Simulation summary

ordered GaSe0.5S0.5 (R3m, rhombohedral), +0.5% uniaxial strain along [1-100] by SevenNet-l3i5+D3(BJ) (machine-learned potential) → lowest optical phonon at the zone centre (negative if imaginary) 14.41 cm⁻¹
TlAsTe2 (R3m, rhombohedral) by MACE-MPA-0 (machine-learned potential) → lowest optical phonon at the zone centre (negative if imaginary) 35.73 cm⁻¹
corundum-type V2O3 (R-3c) by r²SCAN → lowest optical phonon at the zone centre (negative if imaginary) 163.6 cm⁻¹
SnNbBa2O6 (P4/mmm, tetragonal) by MACE-MPA-0 (machine-learned potential) → lowest optical phonon at the zone centre (negative if imaginary) 72.46 cm⁻¹
ordered Cd0.5Mg0.5S0.5Se0.5 (R3m, rhombohedral) by GGA-PBEsol → lowest optical phonon at the zone centre (negative if imaginary) 30.74 cm⁻¹
Cr2NbC2 (R-3m, rhombohedral), +0.75% uniaxial strain along [1-100] by GGA-PBEsol → lowest optical phonon at the zone centre (negative if imaginary) 146.6 cm⁻¹
AlCuPt2 (Fm-3m, cubic) by EAM (force field) → lowest optical phonon at the zone centre (negative if imaginary) 104.2 cm⁻¹
Rh3Ru (Pmmm, orthorhombic) by GGA-PBEsol → lowest optical phonon at the zone centre (negative if imaginary) 153.4 cm⁻¹, electron-phonon coupling constant λ 0.426, electrons' mean free path at 300 K 6.546 nm
Au5Pd4 (C2/m, monoclinic) by PET-MAD-S 1.6 (machine-learned potential) → lowest optical phonon at the zone centre (negative if imaginary) 57.00 cm⁻¹
CuTaHf (P4/nmm, tetragonal) by PET-MAD-S 1.6 (machine-learned potential) → lowest optical phonon at the zone centre (negative if imaginary) 69.63 cm⁻¹
TiCs2Br6 (Fm-3m, cubic) by r²SCAN → lowest optical phonon at the zone centre (negative if imaginary) 39.48 cm⁻¹, mean lattice thermal conductivity at 300 K 0.411 W/(m K), mean lattice thermal conductivity at 300 K with a single isotope of each element 0.418 W/(m K)
HfVCN (I-4m2, tetragonal) by GGA-PBEsol → lowest optical phonon at the zone centre (negative if imaginary) 112.3 cm⁻¹
orthorhombic CuGeO3, -0.5% biaxial strain in the (001) plane by rVV10 (remark: not the ground state) → lowest optical phonon at the zone centre (negative if imaginary) 59.16 cm⁻¹
AlPdZrLi (F-43m, cubic) by GGA-PBEsol → lowest optical phonon at the zone centre (negative if imaginary) 186.0 cm⁻¹, birefringence (extraordinary less ordinary index) 0.000
Zn2Ni4ZrGe (P4/mmm, tetragonal) by HSE → lowest optical phonon at the zone centre (negative if imaginary) 58.81 cm⁻¹
TiZnBi (I4/mmm) by GGA-PBEsol → lowest optical phonon at the zone centre (negative if imaginary) 66.43 cm⁻¹